DFT results

At the r2SCAN level, CuZnSe2 (#8) shows an average QTAIM atomic volume of Cu of 14.5 Å³, an average QTAIM atomic volume of Zn of 14.5 Å³ and an average QTAIM atomic volume of Se of 28.4 Å³. At the r2SCAN level, La3MnPd12 (P4/mmm) shows an average QTAIM atomic volume of La of 18.0 Å³, an average QTAIM atomic volume of Mn of 11.4 Å³ and an average QTAIM atomic volume of Pd of 18.1 Å³. At the r2SCAN level, Ca2Ni3RhP4 (P-4m2) shows an average QTAIM atomic volume of Ca of 12.1 Å³, an average QTAIM atomic volume of Ni of 12.3 Å³, an average QTAIM atomic volume of Rh of 17.3 Å³ and an average QTAIM atomic volume of P of 17.2 Å³. According to r2SCAN, La2Cd3Sn3 (Pmmm) has an average QTAIM atomic volume of La of 23.4 Å³, an average QTAIM atomic volume of Cd of 25.1 Å³ and an average QTAIM atomic volume of Sn of 30.5 Å³. At the r2SCAN+rVV10 level, C32H30Fe2N4O2 (#2) shows an average QTAIM atomic volume of N of 12.4 Å³, an average QTAIM atomic volume of H of 6.5 Å³, an average QTAIM atomic volume of Fe of 10.3 Å³, an average QTAIM atomic volume of C of 9.7 Å³ and an average QTAIM atomic volume of O of 16.6 Å³. At the r2SCAN level, YCuP2 (P4/nmm) shows an average QTAIM atomic volume of Y of 14.2 Å³, an average QTAIM atomic volume of Cu of 11.7 Å³ and an average QTAIM atomic volume of P of 20.8 Å³. At the r2SCAN+rVV10 level, K2UZrS6 (P21/c) shows an average QTAIM atomic volume of K of 20.5 Å³, an average QTAIM atomic volume of U of 17.3 Å³, an average QTAIM atomic volume of Zr of 12.5 Å³ and an average QTAIM atomic volume of S of 30.1 Å³. At the r2SCAN level, PtIn2 (Fm-3m) shows an average QTAIM atomic volume of Pt of 25.8 Å³ and an average QTAIM atomic volume of In of 19.9 Å³. According to r2SCAN+rVV10, Hg3ZrSe2Br6 (P-3m1) has an average QTAIM atomic volume of Hg of 24.5 Å³, an average QTAIM atomic volume of Zr of 12.7 Å³, an average QTAIM atomic volume of Se of 31.4 Å³ and an average QTAIM atomic volume of Br of 37.5 Å³. At the r2SCAN level, Sc4W2Sn3C3 (C2/c) shows an average QTAIM atomic volume of Sc of 10.4 Å³, an average QTAIM atomic volume of W of 16.6 Å³, an average QTAIM atomic volume of Sn of 27.0 Å³ and an average QTAIM atomic volume of C of 13.7 Å³. According to r2SCAN, Ni4Pd2Pt (Cmmm) has an average QTAIM atomic volume of Ni of 10.5 Å³, an average QTAIM atomic volume of Pd of 15.8 Å³ and an average QTAIM atomic volume of Pt of 16.1 Å³. According to r2SCAN, BaLaAgO3 (#11) has an average QTAIM atomic volume of Ag of 28.6 Å³, an average QTAIM atomic volume of Ba of 26.2 Å³, an average QTAIM atomic volume of La of 19.4 Å³ and an average QTAIM atomic volume of O of 16.1 Å³.